Computed values

* beryllonite (BeNaO4P): HSEsol volume of the conventional unit cell 884.5 Å³, number of atoms in the cell 84
* AlB2Sb3 (P-6m2): PBE+D3(BJ) volume of the conventional unit cell 262.2 Å³, number of atoms in the cell 12
* S2Si (P3221): SCAN volume of the conventional unit cell 193.3 Å³, number of formula units Z 3, volume per atom 21.48 Å³
* W3AlMo2N6 (Cm): PBE volume of the conventional unit cell 240.2 Å³, number of formula units Z 2
* CaVO2 (C2/m): r²SCAN+U volume of the conventional unit cell 281.0 Å³, number of formula units Z 6
* AgNi2Sb4 (C2/m): HSE06 (remark: doubtful: it relaxed to a cell whose proportions differ from the given one's by over 8%) volume of the conventional unit cell 309.9 Å³, number of atoms in the cell 14
* FNa3O4Se (I4/mcm): HSE06 volume of the conventional unit cell (36 atoms) 476.4 Å³
* Ag3SnF7 (Cm): PET-MAD-S 1.6 (machine-learned potential) volume of the conventional unit cell 312.2 Å³, number of formula units Z 2
* Au4Cd5Rb2 (Fmmm): r2SCAN volume of the conventional unit cell (Z = 4) 1214 Å³, volume per atom 27.58 Å³
* ZrTa2C3 (Immm): LDA volume of the conventional unit cell (Z = 2) 135.8 Å³, volume per atom 11.32 Å³
* Al2BaS2Se2 (Cccm): HSE06 volume of the conventional unit cell (28 atoms) 773.9 Å³, volume per atom 27.64 Å³
* Hg3MgSe4 (R3m): LDA volume of the conventional unit cell (hexagonal axes) 662.3 Å³, number of atoms in the cell 24, volume per atom 27.60 Å³
* CoNiIn2 (P4/mmm): HSE06 (remark: doubtful: the cell isn't fully relaxed) volume of the conventional unit cell (Z = 1) 63.02 Å³, volume per atom 15.76 Å³
* WMoPd4 (P4/mmm): r2SCAN volume of the conventional unit cell 90.29 Å³, number of formula units Z 1
* Mg13Y5Zn5 (Cmcm): r2SCAN volume of the conventional unit cell (Z = 4) 2070 Å³
* Cs2O3Sn2 (Pnma): r²SCAN+rVV10 volume of the conventional unit cell (Z = 4) 733.0 Å³
* 1T-Se2Sn: rev-vdW-DF2 volume of the conventional unit cell 78.81 Å³, number of atoms in the cell 3
* ZrTi3N4 (Cmmm): r2SCAN volume of the conventional unit cell 162.7 Å³, number of atoms in the cell 16
* HfSSe3V (P3m1): rev-vdW-DF2 volume of the conventional unit cell (12 atoms) 259.9 Å³, volume per atom 21.66 Å³
* CdS2Zn (P-4m2): LDA volume of the conventional unit cell (4 atoms) 84.83 Å³
* CoFe4Pt3 (C2/m): PBEsol volume of the conventional unit cell (16 atoms) 206.8 Å³
* InGaTe2 (P3m1): HSE06+D3 volume of the conventional unit cell 270.6 Å³, number of atoms in the cell 8
* Cd7MgS6Se2 (P3m1): PBEsol volume of the conventional unit cell 406.1 Å³, number of formula units Z 1, volume per atom 25.38 Å³
* NiO6ReSr2 (Fm-3m): PBEsol (remark: doubtful) volume of the conventional unit cell 481.7 Å³, number of atoms in the cell 40
* LaSbN2 (P212121): r²SCAN+rVV10 volume of the conventional unit cell (Z = 4) 281.9 Å³, volume per atom 17.62 Å³
* AgCdCuSiTe4 (I-4): HSE06+D3 volume of the conventional unit cell 452.3 Å³, number of formula units Z 2
* Pd4S (P-421c): PET-MAD-S 1.6 (machine-learned potential) volume of the conventional unit cell (Z = 2) 150.0 Å³
* CuPt-ordered AsIn2Sb (R3m): SevenNet-0 (machine-learned potential) volume of the conventional unit cell (hexagonal axes) 396.4 Å³, number of formula units Z 3
* La2Pt2Si (Immm): r2SCAN volume of the conventional unit cell 222.9 Å³, number of formula units Z 2
* Heusler AlNi2V: optB88-vdW volume of the conventional unit cell 194.0 Å³, number of atoms in the cell 16
* Cs2SiH6 (Fm-3m): r²SCAN+D3(BJ) volume of the conventional unit cell 600.1 Å³, number of atoms in the cell 36
* B2MgO5Zn (P-1): r2SCAN volume of the conventional unit cell 171.7 Å³, number of formula units Z 2